DFT results

| formula | symmetry | case | theory | remark | total spin magnetic moment of the cell [Bohr magnetons] | highest spin magnetic moment among all atomic sites [Bohr magnetons] |
|---|---|---|---|---|---|---|
| MoO3-II | P2_1/m | substitutional phosphorus on the molybdenum site, 6.25% P-doped | r2SCAN+rVV10 | - | 1 | 0.600 |
| trigonal lithium barium indium chloride (LiBaInCl6) | P312 | substitutional selenium on the chlorine site, 5.56% Se-doped | r²SCAN | - | 1 | 0.650 |
| rhombohedral rubidium thallium iodide (RbTlI2) | R3m | substitutional lead on the thallium site, 1/7 substitution | EV93 | - | 0.998 | 0.305 |
| orthorhombic Po2Rb2Zn | Ibam | substitutional boron on the zinc site, 1/6 substitution | GGA-PBEsol | doubtful: the moment doesn't fit the electron count, so bands are partly filled on this k-mesh | 0.889 | 0.183 |
| tetragonal Ti4VPd3 intermetallic | P4/mmm | neutral titanium vacancy (next to 8 Pd and 4 Ti), 32-atom host supercell | r²SCAN | doubtful | 0.003 | 0.001 |
| YSc6InN8 | P4/mmm | neutral Sc vacancy (site 3 of 3), 32-atom cell | GGA-PBEsol | doubtful | 0.190 | 0.032 |
| trigonal potassium tantalum bismuth oxide (K3Ta2BiO9) | P-3m1 | substitutional tungsten on the tantalum site, 1/4 substitution | GGA-PBEsol | doubtful: the moment doesn't fit the electron count, so bands are partly filled on this k-mesh | 0.875 | 0.102 |
| ilmenite-type O3TiZn | - | substitutional vanadium on the zinc site, 25% V-doped | GGA-PBEsol | - | 3 | 1.790 |